Crystal, Space group, System, Method, Remark, Result
Fe(NH3)2C2O4, C2/c, -, HSE06 hybrid DFT, -, magnitude of the largest Fe magnetic moment within atomic spheres 3.51 Bohr magnetons
Na6ZnF12, R-3, -, r2SCAN meta-GGA, -, magnetic moment at the Zn site 0.27 Bohr magnetons
C12H10O2PbS2, P21/c, "(102) surface, ending in H over 2 H, from the bulk band edges", HSE06 hybrid DFT, -, surface ionisation energy 5.3 eV
BaSr2MgSi2O8, P-3m1, Co on Mg's site, r2SCAN with HSE06 band edges, further charges may be stable, "ZPL (h⁺ capture at q = -1) 4.58 eV; Franck–Condon shift for hole capture at charge -1 1.15 eV; ⟨ħω⟩ (h⁺ capture, initial q = -1) 67 meV; lower limit of the Huang-Rhys parameter for hole capture at q = -1 17.1; classical barrier height Eb for nonradiative h⁺ capture at q = -1 2.56 eV; PL peak position for radiative hole capture by the -1 charge state 3.43 eV"
Sc2SbS, R-3m, -, r2SCAN meta-GGA, -, interband part of Im ε(ω) at a photon energy of 3 eV 10; interband part of Im ε(ω) at a photon energy of 5 eV 7.9
K2WBr4F2, C2/m, -, r2SCAN+U+rVV10, -, effective hole mass along a direction tilted 10° from the normal to the b–c plane 3.1 m_0; hole effective mass along b 8.6 m_0; hole effective mass at 10 degrees from the crystallographic c direction 9.4 m_0
"BaSnO3(110)/Ba2ZnO3(010) heterostructure, fit 2", -, -, r2SCAN+rVV10 with HSE06 band edges, -, ΔEv (BaSnO3 relative to Ba2ZnO3) -2.05 eV; ΔEc (BaSnO3 relative to Ba2ZnO3) -3.94 eV
PbCo3(P2O7)2, P21/c, -, r2SCAN+U, -, total magnetic moment per atom 0.0 Bohr magnetons per atom
Ti5CN4, I4/mmm, "V_Ti^{0} (next to 4 C and 2 N), 50-atom cell, from the pure elements", SevenNet-0 (machine-learned potential), -, formation energy E_f 5.2 eV
FePd3, Imm2, -, r2SCAN meta-GGA, -, electronic density of states at the Fermi level N(EF) 0.51 per eV per atom
C9H11NOS, P-1, -, r2SCAN + spin-orbit coupling, -, valence-band spin splitting 0.00 meV; VB spin-splitting coefficient α 0.00 eV Å; SOC-induced conduction-band spin splitting 0.00 meV; conduction-band spin-splitting coefficient α 0.00 eV Å
Gd3Lu5O12, P1, -, r2SCAN meta-GGA, -, atomic volume 15 Å³/atom
C5H7ON3S·3H2O, P-1, (100) face, r2SCAN+rVV10, -, surface formation energy 0.2 J m⁻²
SiAs2O5, Pbcm, -, HSEsol, -, theoretical energy gap 5.2 eV
AcMnO4, I41/amd, -, r2SCAN+U shifted to the HSE06 gap, -, no(589 nm) 2.03; refractive index n in the crystallographic c direction at λ = 589 nm 2.24
Mo0.75W0.25Se2, P63/mmc, randomly substituted solid solution, r2SCAN+rVV10, -, ⟨dNN(Mo–Se)⟩ 2.53 Å; ⟨dNN(W–Se)⟩ 2.53 Å